## CuAu-ordered GaAlAs2 (space group P-4m2, No. 115), Ga 2p3/2 XPS peak
HSE06 results
BE relative to the VBM: 1113.56 eV

## rhombohedral LaAlO3 (space group R-3c), Al 2p core level, reference: aluminium, in space group 225
r2SCAN results
BE relative to the VBM: 71.80 eV
ΔBE: -0.90 eV
core-level shift excluding final-state screening: -3.03 eV
screening contribution to ΔEB: 2.14 eV

## R-Nb2O5 (space group C2/m, No. 12), O 1s XPS peak, reference: IrO2, in space group 136
r2SCAN results
BE relative to the VBM: 528.13 eV
ΔBE: -1.87 eV
core-level shift excluding final-state screening: -3.13 eV
screening contribution to ΔEB: 1.26 eV

## La3Au3Sb4 (space group I-43d), Au 4f7/2 core level
HSE06 results
BE relative to the VBM: 83.61 eV

## In4As3P (space group P-43m), As 3d core level, reference: arsenic, in space group 166
r2SCAN results
BE relative to the VBM: 40.11 eV
ΔBE: -1.59 eV
core-level shift excluding final-state screening: -1.77 eV
screening contribution to ΔEB: 0.18 eV

## α-AlF3 (space group R-3c, No. 167), Al 2p3/2 XPS peak
HSE06 results
BE relative to the VBM: 70.44 eV

## rhombohedral BaTiO3 (space group R3m), Ba 3d5/2 core level
HSE06 results
BE relative to the VBM: 772.41 eV

## RbSmMgS3 (space group P21/m), Rb 3d core level, reference: rubidium, in space group 229
r2SCAN results
BE relative to the VBM: 109.38 eV
ΔBE: -2.62 eV
core-level shift excluding final-state screening: -3.74 eV
screening contribution to ΔEB: 1.13 eV

## HgCd7Te8 (space group F-43m), Te 3d core level, reference: NiTe2, in space group 164
r2SCAN results
BE relative to the VBM: 572.07 eV
ΔBE: -0.55 eV
core-level shift excluding final-state screening: -1.41 eV
screening contribution to ΔEB: 0.85 eV

## Cu2CdSiSe2S2 (space group C2, No. 5), Cd 3d5/2 XPS peak
HSE06 results
BE relative to the VBM: 402.46 eV

## 2H-MoTe2, Mo 3d5/2 XPS peak
HSE06 results
BE relative to the VBM: 226.69 eV

## β-Zn2V2O7 (space group C2/m), V 2p core level, reference: vanadium, in space group 229
r2SCAN results
BE relative to the VBM: 514.59 eV
ΔBE: 2.49 eV
core-level shift excluding final-state screening: 0.83 eV
screening contribution to ΔEB: 1.66 eV